Computed values

| formula | symmetry | system | method | strain energy [meV per atom] | longitudinal stress in uniaxial tension (+) or compression (−) [GPa] |
|---|---|---|---|---|---|
| YInGa₂O₆ | Cm, No. 8 | uniaxial strain ∥ [100]: +2.4%, transverse dimensions constant | PET-OMAD-S (machine-learned potential) | 3.335 | 3.659 |